crystal  symmetry  theory  result
FeCo3  P-6m2  r²SCAN  conventional cell volume (4 atoms) 44.08 Å³
Hf₂CN  R3̄m  PBEsol  conventional cell volume (hexagonal axes, 12 atoms) 141.5 Å³; volume per atom 11.79 Å³
BiSbSe₃  R3m  PBEsol  conventional cell volume (hexagonal axes, Z = 3) 384.7 Å³; volume per atom 25.65 Å³
Sn₂STe  Cm  PBEsol  conventional cell volume 216.2 Å³; number of formula units Z 2